Calculated properties

PET-OMAD-S (machine-learned potential) gives palmierite-type Ba3Nb2O8 (space group R-3m) a volume of the conventional unit cell (hexagonal axes, Z = 3) of 666.4 Å³.

r2SCAN predicts that HfTaCrMn2SiH3 (space group Cm) has a cell volume of 187.7 Å³, a number of formula units Z of 2 and a volume per atom of 10.43 Å³.